First-principles data

Compound & Space group & Case & Functional & Remark & Result \\
\hline
gold indium germanide (Au$_{7}$In$_{2}$Ge$_{2}$) & C2/m & - & DFT (r2SCAN) & - & states at the Fermi level 0.30 per eV per atom \\
amorphous Ge35Sb21S31Te13 & - & - & r2SCAN+rVV10 & a learned potential made the glass; this method failed its lab check; its conductivities tend to be low & Allen-Feldman thermal conductivity at 300 K 0.177 W/(m K); thermal diffusivity at 300 K 0.126 mm²/s \\
kesterite Ag2ZnGeS4 & I-4, No. 82 & - & DFT (r2SCAN) & - & largest shear thickness coupling k2 6.8 %; largest clamped film e31f 0.40 C/m²; largest harvesting figure 2.0 GPa \\
C$_{6}$H$_{12}$Se$_{2}$ & P$\bar{1}$ & - & HSE06+D3 & - & longest distance from C to its first shell of neighbours 1.491 Å \\
Tm$_{2}$O$_{2}$(CN$_{2}$) & P$\bar{3}$m1 & electrons & hybrid DFT (HSE06) & - & highest power factor over relaxation time (300 K) 3.7 ×10¹⁰ W/(m K² s); highest power factor over relaxation time (600 K) 10 ×10¹⁰ W/(m K² s); highest power factor over relaxation time (900 K) 18 ×10¹⁰ W/(m K² s) \\
SnV2O6 & P-31m & - & r2SCAN+U and HSE06 & - & static dielectric constant 24.9 \\
Pt$_{4}$Au intermetallic & Immm & - & DFT (r2SCAN) & - & states at the Fermi level 1.48 per eV per atom \\
alpha-strontium cyanamide & - & - & DFT (r2SCAN) & - & mean on site force constant (Sr) 105 N/m; mean on site force constant (C) 854 N/m; mean on site force constant (N) 475 N/m \\
NaZn$_{5}$S$_{5}$I & Pca2$_{1}$ & - & r2SCAN+rVV10 & - & formation energy -1.02 eV/atom \\
manganese cobalt arsenide (MnCoAs) & P$\bar{6}$2m & - & DFT (r2SCAN) & metallic, and in good metals electrons carry most of the heat & bulk over shear modulus 2.14; longitudinal sound speed 5.23 km/s; transverse sound speed 2.80 km/s; mean sound speed 3.13 km/s; Debye temperature 395 K; minimum lattice thermal conductivity 1.1 W/(m K) \\
magnesium iridium hydride (Mg$_{3}$IrH$_{5}$) & C2 & - & DFT (r2SCAN) & - & hole mass (at 4° from a) 0.15 m_e; hole mass (along b) 0.42 m_e; hole mass (at 4° from the normal to the ab plane) 2.2 m_e \\
Y6ScZn2 & C2/m & - & DFT (r2SCAN) & - & log moment slope with log volume 3.27; hydrostatic bulk modulus 47.4 GPa \\
C$_{16}$H$_{21}$N$_{3}$ & Cc & - & r2SCAN+SOC & - & r2SCAN gap with the coupling 3.26 eV \\
VPt2Ga & Fm-3m & on the lattice of VNi2Ga & DFT (PBEsol) & - & magnetic moment 0.26 μB/atom \\
BaRh2In2 & C2/m & - & DFT (r2SCAN) & - & mean Bader basin volume (Ba) 26.7 Å³; mean Bader basin volume (Rh) 22.6 Å³; mean Bader basin volume (In) 25.0 Å³ \\
ordered Hg$_{0.25}$Cd$_{0.75}$S & P$\bar{4}$3m & mercury monovacancy, Δμ at the growth limit of lowest defect ΔH$_{f}$ & r2SCAN+rVV10 with HSE06 band edges & further charges may be stable & formation energy with Fermi level at valence band top (charge +4) 1.35 eV; formation energy with Fermi level at valence band top (charge +3) 1.52 eV; formation energy with Fermi level at valence band top (charge +2) 1.46 eV; formation energy with Fermi level at valence band top (charge 0) 2.60 eV; formation energy with Fermi level at valence band top (charge -1) 3.12 eV; formation energy with Fermi level at valence band top (charge -2) 3.92 eV \\
C2/m NbTe2(10-1) on C2/c SrGeO3(11-1) & - & - & r2SCAN+rVV10 & this method failed a lab check: work of separation & work of separation 0.38 J/m² \\
CaIr4In2Ge4 & I-42m & - & DFT (r2SCAN) & - & bulk over shear modulus 1.80; longitudinal sound speed 4.95 km/s; transverse sound speed 2.79 km/s; mean sound speed 3.11 km/s; Debye temperature 347 K; minimum lattice thermal conductivity 0.82 W/(m K) \\
Ag2Ta2O7 & Fd-3m & - & DFT (r2SCAN) & - & absorption of a small sphere in water (400 to 700 nm) 9.1 μm²/μm³; absorption of a small sphere in water (700 to 1350 nm) 13 μm²/μm³ \\
cobalt antimony sulfide & P2$_{1}$3 & - & HSE06 with spin-orbit coupling where it matters, at 300 K & - & density-of-states mass of the holes in HSE06 1.38 mₑ \\
inverse perovskite Sc$_{3}$InC & - & - & DFT (r2SCAN) & - & plasma frequency 0.74 eV; rms Fermi velocity 2.47 ×10⁵ m/s; resistivity times mean free path 228 ×10⁻¹⁶ Ω m² \\
La$_{8}$Cu$_{2}$Zn intermetallic & C2/m & - & DFT (r2SCAN) & - & states at the Fermi level 0.95 per eV per atom \\
barium yttrium neptunium oxide (Ba$_{4}$YNp$_{3}$O$_{12}$) & C2/m & - & DFT (r2SCAN) & - & energy above hull 21 meV/atom; cohesive energy 6.40 eV/atom; density 7.61 g/cm³; formation energy with spin-orbit coupling -3.438 eV/atom \\
Sc$_{2}$SiS & R$\bar{3}$m & - & DFT (r2SCAN) & - & elastic constant (C11) 130 GPa; elastic constant (C12) 57.9 GPa; elastic constant (C13) 59.8 GPa; elastic constant (C33) 157 GPa; elastic constant (C44) 73.9 GPa; elastic constant (C14) 17.9 GPa \\